r2SCAN, harmonic, at constant volume run on SrHfN2 [#129] finished: harmonic heat capacity at 298 K by r2SCAN = 80.8 J/(mol K)
r2SCAN, harmonic, at constant volume run on wolframite-type ScNbO4 finished: harmonic heat capacity at 298 K by r2SCAN = 111.6 J/(mol K)
r2SCAN+rVV10, harmonic, at constant volume run on Cu3ZnTe4 [#121] finished: harmonic heat capacity at 298 K by r2SCAN = 192.0 J/(mol K)
r2SCAN, harmonic, at constant volume run on AcHO [Pnma] finished: harmonic heat capacity at 298 K by r2SCAN = 54.6 J/(mol K)
r2SCAN, harmonic, at constant volume run on CaCoC [#131] finished: harmonic heat capacity at 298 K by r2SCAN = 60.6 J/(mol K)
r2SCAN, harmonic, at constant volume run on NiGa5 [#140], element: Ga finished: harmonic heat capacity at 298 K by r2SCAN = 143.4 J/(mol K)
r2SCAN, harmonic, at constant volume run on La8Zn7C8Bi [#8] finished: harmonic heat capacity at 298 K by r2SCAN = 526 J/(mol K)
r2SCAN+rVV10, harmonic, at constant volume run on V7SbO20 [#85] finished: harmonic heat capacity at 298 K by r2SCAN = 504 J/(mol K)